Simulation summary

Q: What does r2SCAN+D3(BJ)-ATM give for Ga4P2SbAs (I-4)?
A: The unit cell volume is 360.4 Å³ and the number of formula units Z is 2.

Task: estimate the GFN1-xTB (tight binding) result for wurtzite InAs (P63mc).
Answer: volume of the conventional unit cell (Z = 2) 112.4 Å³

Task: estimate the DFT-PBEsol result for monoclinic GeSiO4 (P21).
Answer: conventional cell volume 187.6 Å³ and number of formula units Z 2

Q: What does DFT-PBE give for TiGe (F-43m)?
A: The volume of the unit cell is 200.1 Å³ and the number of atoms in the cell is 8.

Task: estimate the DFT (r2SCAN) result for rhombohedral FeAuF6 (R-3).
Answer: volume of the unit cell (hexagonal axes) 327.3 Å³ and number of formula units Z 3

Task: estimate the DFT-PBEsol result for Pb5S3Te2 (R-3m).
Answer: unit cell volume (hexagonal axes, 30 atoms) 856.8 Å³

Q: What does DFT (r2SCAN) give for CdFe2Te4 (Pmn21)?
A: The cell volume V is 440.2 Å³ and the number of formula units Z is 2.

Task: estimate the r2SCAN+rVV10 result for Co3In2O8 (C2/m).
Answer: unit cell volume 267.7 Å³ and number of atoms in the cell 26

Q: What does OFR2 give for monoclinic K3HSe2O8 (C2/m)?
A: The unit cell volume (28 atoms) is 423.5 Å³ and the volume per atom is 15.13 Å³.

Task: estimate the DFT-PBEsol result for orthorhombic WCr2Si6 (C222).
Answer: cell volume V (18 atoms) 220.6 Å³

Task: estimate the HSE12 result for orthorhombic PtSiGe (Pmn21).
Answer: cell volume V (6 atoms) 99.26 Å³ and volume per atom 16.54 Å³

Q: What does DFT (r2SCAN) give for rhombohedral Cd7HgS7Se (R3m)?
A: The conventional cell volume (hexagonal axes) is 1246 Å³ and the number of formula units Z is 3.

Q: What does DFT-PBEsol give for cubic Mg3P2 (Pn-3m)?
A: The unit cell volume (Z = 2) is 214.1 Å³ and the volume per atom is 21.41 Å³.

Q: What does DFT (r2SCAN) give for monoclinic Fe4Ir3Al (P21/m)?
A: The unit cell volume (Z = 2) is 210.1 Å³.

Task: estimate the DFT (r2SCAN) result for Ag2CdSiSe2S2 (C2).
Answer: unit cell volume (16 atoms) 381.1 Å³

Q: What does rev-vdW-DF2 give for monoclinic ZrW2O8 (C2/m)?
A: The cell volume V is 359.3 Å³ and the number of formula units Z is 2.

Task: estimate the DFT-PBEsol result for rhombohedral RaMoF6 (R-3m).
Answer: cell volume (hexagonal axes) 371.4 Å³ and number of formula units Z 3

Q: What does SevenNet-0 (machine-learned potential) give for cubic CrCo2Ge (Fm-3m)?
A: The conventional cell volume (Z = 4) is 188.6 Å³ and the volume per atom is 11.79 Å³.

Q: What does PET-OMat-S (machine-learned potential) give for monoclinic Rh3AgCu4 (P2/m)?
A: The conventional cell volume is 108.0 Å³, the number of formula units Z is 1 and the volume per atom is 13.50 Å³.

Q: What does r2SCAN+SOC give for cubic CaYRh4 (F-43m)?
A: The unit cell volume (24 atoms) is 421.3 Å³.

Task: estimate the PET-OMat-S (machine-learned potential) result for rhombohedral YInN2 (R-3m).
Answer: unit cell volume (hexagonal axes) 166.0 Å³, number of atoms in the cell 12 and volume per atom 13.84 Å³

Q: What does DFT-PBE give for α-LiBi?
A: The volume of the conventional unit cell is 48.28 Å³ and the number of atoms in the cell is 2.

Task: estimate the r2SCAN+rVV10 result for rhombohedral TlIn3Te5 (R32).
Answer: conventional cell volume (hexagonal axes, Z = 12) 3858 Å³

Task: estimate the PET-OMat-S (machine-learned potential) result for hexagonal RbLiMoO4 (P63).
Answer: cell volume 263.6 Å³ and number of formula units Z 2

Q: What does SevenNet-0 (machine-learned potential) give for orthorhombic LuIn2Ga2N5 (Immm)?
A: The unit cell volume is 237.8 Å³ and the number of atoms in the cell is 20.

Task: estimate the DFT (r2SCAN) result for tetragonal Ba2MoO4 (I4/mmm).
Answer: volume of the conventional unit cell 219.7 Å³ and number of formula units Z 2

Q: What does r2SCAN+rVV10 give for rock salt KF?
A: The volume of the unit cell (8 atoms) is 147.1 Å³.

Q: What does DFT (r2SCAN) give for cubic LaScAl2O6 (Fm-3m)?
A: The cell volume V is 407.0 Å³ and the number of atoms in the cell is 40.

Q: What does MACE-MPA-0+D3(BJ) (machine-learned potential) give for monoclinic MgH4ZnO4 (P2/m)?
A: The conventional cell volume is 80.99 Å³ and the number of formula units Z is 1.

Task: estimate the DFT-PBEsol result for NbWO5 (I4mm).
Answer: volume of the unit cell (Z = 2) 255.6 Å³

Q: What does DFT (r2SCAN) give for cubic FeIr7 (Fm-3m)?
A: The cell volume (32 atoms) is 449.0 Å³ and the volume per atom is 14.03 Å³.

Task: estimate the r2SCAN+rVV10 result for La2PdCu (Amm2).
Answer: unit cell volume (Z = 2) 200.3 Å³